Formula & Symmetry & measured & Theory & Remark & B/G & Speed of sound (longitudinal) [km/s] & Transverse elastic wave velocity v$_t$ [km/s] & Average acoustic velocity [km/s] & Debye characteristic temperature [K] & Minimum lattice thermal conductivity κ$_{min}$ [W/m·K] \\
\hline
Ca$_2$CoIr & R3m & - & r2SCAN+rVV10 & metallic, and in good metals electrons carry most of the heat & 2.21 & 3.55 & 1.89 & 2.11 & 211 & 0.46 \\
La$_4$Mn$_3$Sb$_8$ & I$\bar{4}$2m & - & r2SCAN+rVV10 & metallic, and in good metals electrons carry most of the heat & 1.66 & 3.96 & 2.29 & 2.54 & 249 & 0.52 \\
AgMnO$_4$ (silver(I) permanganate) & P2$_1$/c & - & r2SCAN meta-GGA & - & 2.82 & 3.32 & 1.63 & 1.83 & 229 & 0.65 \\
GdZnAsO & P4/nmm & - & r2SCAN meta-GGA & - & 1.99 & 4.27 & 2.34 & 2.61 & 299 & 0.74 \\
LaInGe$_2$ & P4$_2$mc & - & r2SCAN meta-GGA & metallic, and in good metals electrons carry most of the heat & 2.43 & 3.71 & 1.91 & 2.14 & 219 & 0.50 \\
Ti$_5$MoBi$_2$ & I4/mmm & - & r2SCAN meta-GGA & metallic, and in good metals electrons carry most of the heat & 2.05 & 4.92 & 2.68 & 2.99 & 337 & 0.82 \\
Pb2B5O9Br & Pnn2 & - & r2SCAN meta-GGA & - & 1.69 & 4.99 & 2.87 & 3.18 & 406 & 1.1 \\
fcc lanthanum metal & Fm$\bar{3}$m & Debye temperature = 142 K (β, calorimetric, low-temperature limit); La (P63/mmc): longitudinal speed of sound = 2.8 km/s; La (α, P63/mmc): transverse speed of sound = 1540 m/s & r2SCAN meta-GGA & metallic, and in good metals electrons carry most of the heat & 2.11 & 2.44 & 1.32 & 1.47 & 131 & 0.25 \\
Co$_2$TiIn & Fm$\bar{3}$m & - & r2SCAN meta-GGA & metallic, and in good metals electrons carry most of the heat & 1.65 & 5.70 & 3.30 & 3.66 & 452 & 1.2 \\
Cs$_6$Cr$_2$O$_7$ & P2$_1$/c & - & r2SCAN+U & - & 2.41 & 3.31 & 1.71 & 1.92 & 199 & 0.46 \\
Ba$_6$Sr$_8$Ca & R$\bar{3}$ & - & r2SCAN meta-GGA & - & 2.00 & 2.42 & 1.33 & 1.48 & 112 & 0.18 \\
Zr3Ti2 & C2/c & - & r2SCAN meta-GGA & metallic, and in good metals electrons carry most of the heat & 2.64 & 5.09 & 2.55 & 2.86 & 309 & 0.75 \\
SrRh$_6$Ge$_3$Si & P$\bar{6}$m2 & - & r2SCAN meta-GGA & metallic, and in good metals electrons carry most of the heat & 2.15 & 5.66 & 3.03 & 3.39 & 405 & 1.1 \\
LaSc2P3 & P-3m1 & - & r2SCAN meta-GGA & metallic, and in good metals electrons carry most of the heat & 1.59 & 6.34 & 3.71 & 4.11 & 439 & 0.99 \\
BaMg5Pt2 & Immm & - & r2SCAN meta-GGA & metallic, and in good metals electrons carry most of the heat & 2.05 & 3.68 & 2.00 & 2.23 & 232 & 0.52 \\
TaNi$_2$Al$_5$ & I4/mmm & - & r2SCAN meta-GGA & metallic, and in good metals electrons carry most of the heat & 1.59 & 6.58 & 3.85 & 4.27 & 531 & 1.4 \\
Sc4P3 & I-43d & - & r2SCAN meta-GGA & metallic, and in good metals electrons carry most of the heat & 1.97 & 6.96 & 3.83 & 4.27 & 487 & 1.2 \\
Ti$_3$Fe$_2$Rh & P4/mmm & - & r2SCAN meta-GGA & metallic, and in good metals electrons carry most of the heat & 1.92 & 6.06 & 3.36 & 3.74 & 465 & 1.2 \\
Sc2Mg2Pd3 & R-3m & - & r2SCAN meta-GGA & metallic, and in good metals electrons carry most of the heat & 2.63 & 4.76 & 2.39 & 2.68 & 301 & 0.75 \\
CuGaRhS$_4$ & P4$_1$22 & - & r2SCAN meta-GGA & metallic, and in good metals electrons carry most of the heat & 3.00 & 5.47 & 2.63 & 2.95 & 340 & 0.89 \\
V$_4$MoCr$_5$ & P4/mmm & - & r2SCAN meta-GGA & metallic, and in good metals electrons carry most of the heat & 2.16 & 5.76 & 3.08 & 3.44 & 437 & 1.2 \\
VCrRhIr & Pmmm & - & r2SCAN meta-GGA & metallic, and in good metals electrons carry most of the heat & 1.95 & 5.77 & 3.18 & 3.55 & 443 & 1.2 \\
LaPd$_6$Ge$_4$ & P$\bar{6}$m2 & - & r2SCAN meta-GGA & metallic, and in good metals electrons carry most of the heat & 3.50 & 4.59 & 2.09 & 2.35 & 274 & 0.74 \\
SnS$_2$O$_6$F$_2$ & P2$_1$/c & - & r2SCAN+rVV10 & - & 1.80 & 3.23 & 1.83 & 2.03 & 250 & 0.66 \\